Computed values

Crystal, Space group, Theory, Formation energy [eV per atom]
CuGa₂AsSe₂, No. 119, r²SCAN, -0.52
TmAuIn, No. 189, r²SCAN, -0.86